Calculated properties

1. AgCuAl2S2Te2 (C2): PET-OMAD-S+D3(BJ) (machine-learned potential) (remark: without LO-TO splitting) highest zone-center phonon frequency 413 cm⁻¹
2. Ca2NO3Ta (Cmcm): PBEsol (remark: without LO-TO splitting) highest zone-center phonon frequency 1012 cm⁻¹
3. AuS2Sc (P3m1): PBEsol (remark: without LO-TO splitting) highest zone-center phonon frequency 371 cm⁻¹
4. Cu2Sn (Fm-3m): PBEsol (remark: without LO-TO splitting) highest zone-center phonon frequency 198 cm⁻¹
5. Ba3Bi2O7 (I4/mmm): r2SCAN (remark: has imaginary modes; without LO-TO splitting) highest zone-center phonon frequency 487 cm⁻¹
6. ordered Mg0.75Cd0.25Se (P-4m2): PBE0-1/3 (remark: without LO-TO splitting) highest zone-center phonon frequency 329 cm⁻¹
7. HgMgP4Sn2 (I-4): MACE-MPA-0 (machine-learned potential) (remark: without LO-TO splitting) highest zone-center phonon frequency 346 cm⁻¹
8. full-Heusler MgPd2Sb: LDA (remark: without LO-TO splitting) highest zone-center phonon frequency 240 cm⁻¹
9. Cs2F6KRh (Fm-3m): r2SCAN (remark: without LO-TO splitting) highest zone-center phonon frequency 535 cm⁻¹
10. Al2SSe2 (I4_1md): r2SCAN (remark: without LO-TO splitting) highest zone-center phonon frequency 504 cm⁻¹
11. tantalum monoxide (TaO) (P4/nmm): PBEsol (remark: without LO-TO splitting) highest zone-center phonon frequency 518 cm⁻¹
12. Ba2O4Pa (Pbam): r2SCAN (remark: without LO-TO splitting) highest zone-center phonon frequency 506 cm⁻¹
13. CsIrTe2 (P-3m1): SevenNet-l3i5 (machine-learned potential) (remark: without LO-TO splitting) highest zone-center phonon frequency 154 cm⁻¹
14. NbMo3 (P4/mmm): PET-OMAD-S (machine-learned potential) (remark: without LO-TO splitting) highest zone-center phonon frequency 242 cm⁻¹
15. delta′-niobium nitride, 10 GPa: PBEsol (remark: without LO-TO splitting) highest zone-center phonon frequency 690 cm⁻¹
16. Ca2Cu2In (Immm), lattice parameters set to Ba2Cu2In values: PBEsol (remark: without LO-TO splitting) highest zone-center phonon frequency 148 cm⁻¹